Simulation summary

[DFT-LDA] SrO2 (space group I4/mmm, #139): unit-cell volume (Z = 2) = 79.20 Å³
[r²SCAN+rVV10] PtSnSeS2 (space group C2/m, #12): unit cell volume (20 atoms) = 491.6 Å³